DFT results

ZrCrNi4 (F-43m) was studied in r2SCAN, where its energy above the convex hull equals 13 meV atom⁻¹, its cohesive energy (E_coh) equals 4.92 eV per atom, its electronic DOS g(EF) equals 0.67 per eV per atom, its band value of the electronic specific heat coefficient equals 9.48 mJ/(mol K²) and its density ρ equals 8.15 g/cm³.
Within r2SCAN, Ti12PdZn3 (P4/mmm) is found to have an energy above the convex hull of 58 meV atom⁻¹, a cohesive energy (E_coh) of 4.18 eV per atom, an electronic DOS g(EF) of 0.92 per eV per atom, a band value of the electronic specific heat coefficient of 34.7 mJ/(mol K²) and a density ρ of 5.61 g/cm³.
Within r2SCAN, Ca3Ni3Ga (Cmcm) is found to have an energy above the convex hull of 16 meV atom⁻¹, a cohesive energy (E_coh) of 3.55 eV per atom, an electronic DOS g(EF) of 0.52 per eV per atom, a band value of the electronic specific heat coefficient of 8.54 mJ/(mol K²) and a density ρ of 4.38 g/cm³.
Within r²SCAN+rVV10, RbPbBi (Imm2) is found to have an energy above the convex hull of 0.0 meV atom⁻¹, a cohesive energy (E_coh) of 2.54 eV per atom, an electronic DOS g(EF) of 0.19 per eV per atom, a band value of the electronic specific heat coefficient of 1.32 mJ/(mol K²), a density ρ of 7.45 g/cm³ and a formation energy with SOC of -0.399 eV per atom.
tetragonal CeNi2Si2 (I4/mmm) was studied in r2SCAN, where its energy above the convex hull equals 15 meV atom⁻¹, its cohesive energy (E_coh) equals 5.33 eV per atom, its electronic DOS g(EF) equals 0.74 per eV per atom, its band value of the electronic specific heat coefficient equals 8.80 mJ/(mol K²) and its density ρ equals 6.78 g/cm³. Measurements on it find a Sommerfeld coefficient of 33 mJ/(mol K²).
Within r2SCAN, orthorhombic Ca2GaZn (Amm2) is found to have an energy above the convex hull of 23 meV atom⁻¹, a cohesive energy (E_coh) of 2.50 eV per atom, an electronic DOS g(EF) of 0.60 per eV per atom, a band value of the electronic specific heat coefficient of 5.64 mJ/(mol K²) and a density ρ of 3.47 g/cm³.
orthorhombic ordered Mg0.5Zn1.5Ir (Cmmm) was studied in r2SCAN, where its energy above the convex hull equals 85 meV atom⁻¹, its cohesive energy (E_coh) equals 3.65 eV per atom, its electronic DOS g(EF) equals 0.24 per eV per atom, its band value of the electronic specific heat coefficient equals 1.68 mJ/(mol K²), its density ρ equals 11.71 g/cm³ and its formation energy with SOC equals -0.241 eV per atom.
Within r2SCAN, V6AuSn (Pm-3) is found to have an energy above the convex hull of 19 meV atom⁻¹, a cohesive energy (E_coh) of 4.45 eV per atom, an electronic DOS g(EF) of 1.06 per eV per atom, a band value of the electronic specific heat coefficient of 19.92 mJ/(mol K²), a density ρ of 8.48 g/cm³ and a formation energy with SOC of -0.133 eV per atom.
Within r2SCAN, rhombohedral AgCu2Pd4 (R-3m) is found to have an energy above the convex hull of 39 meV atom⁻¹, a cohesive energy (E_coh) of 3.92 eV per atom, an electronic DOS g(EF) of 0.73 per eV per atom, a band value of the electronic specific heat coefficient of 11.97 mJ/(mol K²) and a density ρ of 10.9 g/cm³.
Within r2SCAN, orthorhombic AlRuW (Cmcm) is found to have an energy above the convex hull of 77 meV atom⁻¹, a cohesive energy (E_coh) of 6.38 eV per atom, an electronic DOS g(EF) of 0.38 per eV per atom, a band value of the electronic specific heat coefficient of 2.67 mJ/(mol K²), a density ρ of 12.07 g/cm³ and a formation energy with SOC of -0.423 eV per atom.
rhombohedral Am3Na5O8 (R-3m) was studied in r2SCAN, where its energy above the convex hull equals 16 meV atom⁻¹, its cohesive energy (E_coh) equals 4.61 eV per atom, its electronic DOS g(EF) equals 0.54 per eV per atom, its band value of the electronic specific heat coefficient equals 20.2 mJ/(mol K²), its density ρ equals 7.16 g/cm³ and its formation energy with SOC equals -2.491 eV per atom.
Within r2SCAN, trigonal In3PdRh2 (P-3m1) is found to have an energy above the convex hull of 24 meV atom⁻¹, a cohesive energy (E_coh) of 4.21 eV per atom, an electronic DOS g(EF) of 0.46 per eV per atom, a band value of the electronic specific heat coefficient of 6.42 mJ/(mol K²) and a density ρ of 10.83 g/cm³.